Simulation summary

Within DFT-r2SCAN, hexagonal C4Hf2NNbZr2 in No. 194 is found to have a bulk modulus of 256 GPa.
Within DFT-PBEsol, tetragonal NbRu6Si4W in No. 139 (at 2 GPa) is found to have a lowest q = 0 optical phonon frequency ν_opt (minus sign if imaginary) of 72.10 cm-1.
Within DFT-r2SCAN, tetragonal Au5Ba2Si2 in No. 123 is found to have a DOS at E_F with SOC of 0.32 per eV per atom.
tetragonal Ca4GdNO4 in No. 87 was studied in DFT-r2SCAN, where its E_f equals -2.9 eV atom⁻¹.
orthorhombic AsNiTa2 in No. 38 was studied in DFT-r2SCAN, where its E_f equals -0.4 eV atom⁻¹.
Within DFT-r2SCAN, orthorhombic Cu3Ni4Sn in No. 51 is found to have a width of the energy range where the principal components of Re ε differ in sign of 0.00 eV and a mean interband ε″ (800–2500 nm) of 42.
Zr2ZnGa3 in R-3m was studied in DFT-r2SCAN, where its plasma energy ħω_p equals 3.17 eV, its root-mean-square Fermi velocity equals 3.72 ×10⁵ m/s, its electrical resistivity times electron MFP equals 19.6 ×10⁻¹⁶ Ω m², its ω_p,min equals 3.09 eV, its largest intraband plasma frequency equals 3.21 eV and its ρλ along the most favorable axis equals 19.3 ×10⁻¹⁶ Ω m².
monoclinic ScSnTe3 in No. 11 was studied in r2SCAN+rVV10, where its bulk modulus equals 30 GPa.